DFT results

| Crystal | Space group | Theory | Result |
|---|---|---|---|
| hcp Zn | P63/mmc | PBEsol | unit cell volume (2 atoms) 28.24 Å³ |
| Hg6Se4TeS | C222 | LDA | unit cell volume (Z = 2) 664.2 Å³ |
| LiBaAgHfS4 | P-42c | HSE06 | unit cell volume 392.5 Å³; number of formula units Z 2 |
| Mg2Zn4S4TeSe | Cm | MACE-MPA-0 (machine-learned potential) | unit cell volume (Z = 2) 559.4 Å³; volume per atom 23.31 Å³ |